{"formula": "Lu3ScO6", "sg": "R-3, No. 148", "case": "fluorine-on-oxygen substitution, 18f site at (0.03, 0.21, 0.4), most favorable growth conditions for the defect", "xc": "r2SCAN with HSE06 band edges", "defect formation energy ΔH_D,q (q = +1, E_F = E_V) [eV]": -4.17, "defect formation energy ΔH_D,q (q = 0, E_F = E_V) [eV]": 0.93, "defect formation energy ΔH_D,q (q = -1, E_F = E_V) [eV]": 6.78}
{"formula": "Cs3Tb2DyS6", "sg": "C2/m", "case": "Tb on Cs's site, site 4g at 0 0.33 0, in the growth that favours it most", "xc": "r2SCAN+rVV10 with HSE06 band edges", "remark": "further charges may be stable", "defect formation energy ΔH_D,q (q = +2, E_F = E_V) [eV]": -2.25, "defect formation energy ΔH_D,q (q = +1, E_F = E_V) [eV]": 0.12}
{"formula": "InGeS3", "sg": "P-31m, No. 162", "case": "fluorine-on-sulfur substitution, at the chemical potential limit most favorable to the defect", "xc": "r2SCAN+rVV10 with HSE06 band edges", "defect formation energy ΔH_D,q (q = +1, E_F = E_V) [eV]": -0.01, "defect formation energy ΔH_D,q (q = 0, E_F = E_V) [eV]": 0.99, "defect formation energy ΔH_D,q (q = -1, E_F = E_V) [eV]": 2.00}
{"formula": "MgAl2S4", "sg": "R-3m", "case": "S on Al's site, in the growth that favours it most", "xc": "r2SCAN+rVV10 with HSE06 band edges", "defect formation energy ΔH_D,q (q = 0, E_F = E_V) [eV]": 1.45, "defect formation energy ΔH_D,q (q = -1, E_F = E_V) [eV]": 2.60, "defect formation energy ΔH_D,q (q = -2, E_F = E_V) [eV]": 4.73, "defect formation energy ΔH_D,q (q = -3, E_F = E_V) [eV]": 6.87}
{"formula": "Cu2HgGeSe2S2", "sg": "C2", "case": "N on S's site, in the growth that favours it most", "xc": "r2SCAN with HSE06 band edges", "defect formation energy ΔH_D,q (q = 0, E_F = E_V) [eV]": 3.03, "defect formation energy ΔH_D,q (q = -1, E_F = E_V) [eV]": 3.05}
{"formula": "In2Si2O7", "sg": "C2/m", "case": "Cl on O's site, site 2c at 0 0 0.5, in the growth that favours it most", "xc": "r2SCAN with HSE06 band edges", "remark": "further charges may be stable", "defect formation energy ΔH_D,q (q = 0, E_F = E_V) [eV]": 3.85}
{"formula": "Na3SiSe4", "sg": "P2_1/c, No. 14", "case": "sodium vacancy, Wyckoff site 4e at 0.43, 0.61, 0.48, growth conditions giving the lowest defect formation energy", "xc": "r2SCAN+rVV10 with HSE06 band edges", "remark": "further charges may be stable", "defect formation energy ΔH_D,q (q = 0, E_F = E_V) [eV]": 0.89, "defect formation energy ΔH_D,q (q = -1, E_F = E_V) [eV]": 1.89}
{"formula": "orthorhombic Ru2Si3", "case": "nitrogen-on-silicon substitution, defect on 8d at 0.13, 0.4, 0.4, under the growth conditions where it forms most easily", "xc": "r2SCAN with HSE06 band edges", "remark": "further charges may be stable", "defect formation energy ΔH_D,q (q = +1, E_F = E_V) [eV]": 4.53, "defect formation energy ΔH_D,q (q = -1, E_F = E_V) [eV]": 5.54, "defect formation energy ΔH_D,q (q = -3, E_F = E_V) [eV]": 6.86}
{"formula": "LaAgOS", "sg": "P4/nmm", "case": "S on O's site, in the growth that favours it most", "xc": "r2SCAN with HSE06 band edges", "remark": "further charges may be stable; The perfect crystal gains by a distortion that a defect or a carrier set off in another calculation, so it is probably unstable at 0 K, and these numbers are for the undistorted form", "defect formation energy ΔH_D,q (q = +2, E_F = E_V) [eV]": 1.34, "defect formation energy ΔH_D,q (q = 0, E_F = E_V) [eV]": 2.07}
{"formula": "Dy2O3", "sg": "Ia-3", "case": "O vacancy, in the growth that favours it most", "xc": "r2SCAN with HSE06 band edges", "defect formation energy ΔH_D,q (q = +2, E_F = E_V) [eV]": -6.58, "defect formation energy ΔH_D,q (q = +1, E_F = E_V) [eV]": -3.61, "defect formation energy ΔH_D,q (q = 0, E_F = E_V) [eV]": 0.55, "defect formation energy ΔH_D,q (q = -1, E_F = E_V) [eV]": 5.83, "defect formation energy ΔH_D,q (q = -2, E_F = E_V) [eV]": 11.65}
{"formula": "RbTmP4O12", "sg": "P2_1/c, No. 14", "case": "barium-on-rubidium substitution, at the chemical potential limit most favorable to the defect", "xc": "r2SCAN with HSE06 band edges", "defect formation energy ΔH_D,q (q = +1, E_F = E_V) [eV]": -3.08, "defect formation energy ΔH_D,q (q = 0, E_F = E_V) [eV]": 3.32, "defect formation energy ΔH_D,q (q = -1, E_F = E_V) [eV]": 8.29}
{"formula": "ordered Mg0.5Cd0.5Te", "sg": "P-4m2, No. 115", "case": "aluminum-on-magnesium substitution, at the chemical potential limit most favorable to the defect", "xc": "r2SCAN+rVV10 with HSE06 band edges", "defect formation energy ΔH_D,q (q = +1, E_F = E_V) [eV]": -1.20, "defect formation energy ΔH_D,q (q = 0, E_F = E_V) [eV]": 1.14, "defect formation energy ΔH_D,q (q = -1, E_F = E_V) [eV]": 3.70}
{"formula": "rhombohedral BaTiO3", "sg": "R3m, No. 160", "case": "iron-on-barium substitution, at the chemical potential limit most favorable to the defect", "xc": "r2SCAN with HSE06 band edges", "remark": "further charges may be stable", "defect formation energy ΔH_D,q (q = +2, E_F = E_V) [eV]": -2.14, "defect formation energy ΔH_D,q (q = +1, E_F = E_V) [eV]": -0.79, "defect formation energy ΔH_D,q (q = 0, E_F = E_V) [eV]": 1.63, "defect formation energy ΔH_D,q (q = -1, E_F = E_V) [eV]": 5.96}
{"formula": "orthorhombic Bi2SiO5", "sg": "Cmc2_1, No. 36", "case": "tin-on-bismuth substitution, at the chemical potential limit most favorable to the defect", "xc": "r2SCAN with HSE06 band edges", "remark": "further charges may be stable", "defect formation energy ΔH_D,q (q = 0, E_F = E_V) [eV]": 2.06, "defect formation energy ΔH_D,q (q = -1, E_F = E_V) [eV]": 4.27}
{"formula": "stannite Cu2CdSnSe4", "sg": "I-42m", "case": "F on Se's site, in the growth that favours it most", "xc": "r2SCAN with HSE06 band edges", "remark": "further charges may be stable", "defect formation energy ΔH_D,q (q = +1, E_F = E_V) [eV]": 0.73, "defect formation energy ΔH_D,q (q = -1, E_F = E_V) [eV]": 2.12}
{"formula": "CaBi2HfO6", "sg": "R3, No. 146", "case": "hydrogen interstitial, at the chemical potential limit most favorable to the defect", "xc": "r2SCAN with HSE06 band edges", "defect formation energy ΔH_D,q (q = +1, E_F = E_V) [eV]": -1.44, "defect formation energy ΔH_D,q (q = 0, E_F = E_V) [eV]": 1.89, "defect formation energy ΔH_D,q (q = -1, E_F = E_V) [eV]": 4.11}
{"formula": "AgAlGe2O6", "sg": "C2/c, No. 15", "case": "silver vacancy, atomic chemical potentials pinned by the products of host decomposition", "xc": "r2SCAN with HSE06 band edges", "remark": "further charges may be stable", "defect formation energy ΔH_D,q (q = 0, E_F = E_V) [eV]": 0.36, "defect formation energy ΔH_D,q (q = -1, E_F = E_V) [eV]": 1.73}
{"formula": "bixbyite In2O3", "sg": "Ia-3, No. 206", "case": "calcium-on-indium substitution, defect on 24d at 0.28, 0, 0.25, under the growth conditions where it forms most easily", "xc": "r2SCAN with HSE06 band edges", "remark": "further charges may be stable", "defect formation energy ΔH_D,q (q = -1, E_F = E_V) [eV]": 2.94}
{"formula": "AgZnPO4", "sg": "P2_1, No. 4", "case": "hydrogen interstitial, atomic chemical potentials pinned by the products of host decomposition", "xc": "r2SCAN with HSE06 band edges", "defect formation energy ΔH_D,q (q = +1, E_F = E_V) [eV]": -0.86, "defect formation energy ΔH_D,q (q = 0, E_F = E_V) [eV]": 2.81, "defect formation energy ΔH_D,q (q = -1, E_F = E_V) [eV]": 5.01}
{"formula": "Al2MoO6", "sg": "P4_2/mnm, No. 136", "case": "nickel-on-molybdenum substitution, at the chemical potential limit most favorable to the defect", "xc": "r2SCAN with HSE06 band edges", "remark": "further charges may be stable", "defect formation energy ΔH_D,q (q = -1, E_F = E_V) [eV]": 5.03, "defect formation energy ΔH_D,q (q = -2, E_F = E_V) [eV]": 6.18}
{"formula": "LiB13C2", "sg": "Imma, No. 74", "case": "carbon vacancy, at the chemical potential limit most favorable to the defect", "xc": "r2SCAN with HSE06 band edges", "defect formation energy ΔH_D,q (q = -1, E_F = E_V) [eV]": 3.33, "defect formation energy ΔH_D,q (q = -2, E_F = E_V) [eV]": 5.31}
{"formula": "Mg3TeO6", "sg": "R3", "case": "interstitial Te, in the growth that favours it most", "xc": "r2SCAN with HSE06 band edges", "remark": "further charges may be stable", "defect formation energy ΔH_D,q (q = +4, E_F = E_V) [eV]": -4.88, "defect formation energy ΔH_D,q (q = +3, E_F = E_V) [eV]": -2.46, "defect formation energy ΔH_D,q (q = +2, E_F = E_V) [eV]": 1.01}
{"formula": "chalcopyrite BeSiP2", "case": "oxygen-on-phosphorus substitution, at the chemical potential limit most favorable to the defect", "xc": "r2SCAN with HSE06 band edges", "defect formation energy ΔH_D,q (q = +1, E_F = E_V) [eV]": 1.83, "defect formation energy ΔH_D,q (q = 0, E_F = E_V) [eV]": 3.26, "defect formation energy ΔH_D,q (q = -1, E_F = E_V) [eV]": 4.81, "defect formation energy ΔH_D,q (q = -2, E_F = E_V) [eV]": 7.43}
{"formula": "Si5O(PO4)6", "sg": "R-3", "case": "N on O's site, site 18f at 0.02 0.82 0.41, in the growth that favours it most", "xc": "r2SCAN with HSE06 band edges", "defect formation energy ΔH_D,q (q = +1, E_F = E_V) [eV]": 2.49, "defect formation energy ΔH_D,q (q = 0, E_F = E_V) [eV]": 2.63, "defect formation energy ΔH_D,q (q = -1, E_F = E_V) [eV]": 5.26}
{"formula": "Sr2Zn2O2SeS", "sg": "P3m1, No. 156", "case": "strontium vacancy, 1b site at fractional coordinates 1/3, 2/3, 0.49, optimal growth conditions for forming this defect", "xc": "r2SCAN with HSE06 band edges", "defect formation energy ΔH_D,q (q = +4, E_F = E_V) [eV]": 1.21, "defect formation energy ΔH_D,q (q = -1, E_F = E_V) [eV]": 4.97, "defect formation energy ΔH_D,q (q = -2, E_F = E_V) [eV]": 6.04}
{"formula": "TlBiS2", "sg": "R-3m", "case": "Sn on Bi's site, in the growth that favours it most", "xc": "r2SCAN+rVV10 with HSE06 band edges", "defect formation energy ΔH_D,q (q = +2, E_F = E_V) [eV]": 0.26, "defect formation energy ΔH_D,q (q = +1, E_F = E_V) [eV]": -0.28, "defect formation energy ΔH_D,q (q = 0, E_F = E_V) [eV]": 0.45, "defect formation energy ΔH_D,q (q = -1, E_F = E_V) [eV]": 0.82}
{"formula": "PtN2S2", "sg": "C2/m, No. 12", "case": "platinum vacancy, atomic chemical potentials pinned by the products of host decomposition", "xc": "r2SCAN+rVV10 with HSE06 band edges", "remark": "further charges may be stable", "defect formation energy ΔH_D,q (q = +2, E_F = E_V) [eV]": 2.94, "defect formation energy ΔH_D,q (q = +1, E_F = E_V) [eV]": 2.02, "defect formation energy ΔH_D,q (q = 0, E_F = E_V) [eV]": 2.88, "defect formation energy ΔH_D,q (q = -1, E_F = E_V) [eV]": 4.86, "defect formation energy ΔH_D,q (q = -2, E_F = E_V) [eV]": 7.26, "defect formation energy ΔH_D,q (q = -3, E_F = E_V) [eV]": 10.34}
{"formula": "LaMg2NbN4", "sg": "Pmn2_1, No. 31", "case": "calcium-on-lanthanum substitution, at the chemical potential limit most favorable to the defect", "xc": "r2SCAN with HSE06 band edges", "remark": "further charges may be stable", "defect formation energy ΔH_D,q (q = 0, E_F = E_V) [eV]": 2.06, "defect formation energy ΔH_D,q (q = -1, E_F = E_V) [eV]": 2.46}
{"formula": "Al2TeSe2", "sg": "I4_1md, No. 109", "case": "chromium-on-aluminum substitution, at the chemical potential limit most favorable to the defect", "xc": "r2SCAN+rVV10 with HSE06 band edges", "defect formation energy ΔH_D,q (q = +1, E_F = E_V) [eV]": 1.09, "defect formation energy ΔH_D,q (q = 0, E_F = E_V) [eV]": 1.41, "defect formation energy ΔH_D,q (q = -1, E_F = E_V) [eV]": 2.78, "defect formation energy ΔH_D,q (q = -2, E_F = E_V) [eV]": 5.49, "defect formation energy ΔH_D,q (q = -3, E_F = E_V) [eV]": 8.93}
{"formula": "MgMoTeO6", "sg": "P2_12_12, No. 18", "case": "antimony-on-tellurium substitution, at the chemical potential limit most favorable to the defect", "xc": "r2SCAN+rVV10 with HSE06 band edges", "remark": "further charges may be stable", "defect formation energy ΔH_D,q (q = +1, E_F = E_V) [eV]": -0.34, "defect formation energy ΔH_D,q (q = -1, E_F = E_V) [eV]": 3.67}
{"formula": "ordered In0.25Al0.75N", "sg": "Cm, No. 8", "case": "magnesium-on-aluminum substitution, 2a position, fractional coordinates 0.75, 0, 0.09, equilibrated with the crystal's decomposition phases", "xc": "r2SCAN with HSE06 band edges", "remark": "further charges may be stable", "defect formation energy ΔH_D,q (q = -1, E_F = E_V) [eV]": 1.95}
{"formula": "MgGe2O5", "sg": "P-1, No. 2", "case": "aluminum-on-germanium substitution, 1b position, fractional coordinates 0, 0, 0.5, optimal growth conditions for forming the defect", "xc": "r2SCAN with HSE06 band edges", "remark": "further charges may be stable", "defect formation energy ΔH_D,q (q = -1, E_F = E_V) [eV]": 2.75}